DFT results

[r2SCAN] Gd8MnTa7O32 (space group C2): density = 8.56 g/cm³, energy above competing phases = 23 meV/atom, cohesive energy = 7.17 eV/atom
[r2SCAN] CrRuAs (space group P6̄2m): states at the Fermi level per eV per atom of its element (Cr 3d) = 0.55, states at the Fermi level per eV per atom of its element (Ru 4d) = 0.74, states at the Fermi level per eV per atom of its element (As 4s) = 0.023, states at the Fermi level per eV per atom of its element (As 4p) = 0.14
[r2SCAN+rVV10] Er5Sb3 (space group P63/mcm) (remark: 4f levels left out): calculated band gap with spin-orbit coupling = 0.00 eV
[r2SCAN] Mg₃Ni₂PtIn₃ (space group P6̄2m): reflectance (450 nm) = 57 %, reflectance (550 nm) = 55 %, reflectance (633 nm) = 55 %, reflectance (650 nm) = 55 %
[r2SCAN] ZrTaNb₂ (space group P4/mmm): calculated band gap with spin-orbit coupling = 0.00 eV
[r2SCAN] NaSr₄GdYAl(BO₃)₆ (space group P1): density = 4.39 g/cm³, cohesive energy = 6.47 eV/atom
[r2SCAN+rVV10] Cs₂Ho₂NpSe₆ (space group C2/m): volume = 34.1 Å³/atom
[r2SCAN+U] Fe3O2(BO3) (space group Pbam): hole mass (along c) = 15 m_e